Calculated properties

Calculations on a tantalum atom occupying a hafnium lattice site next to the hydrogen interstitial (Ta_Hf–H_i) in o-hafnium oxide [Pca21] with DFT-HSE06 (remark: some electrons of Ta_Hf–H_i(-6) may be the host's own; Ta_Hf–H_i(-6) may not be converged; shallow levels aren't counted) yield a lowest stable charge of -6 e.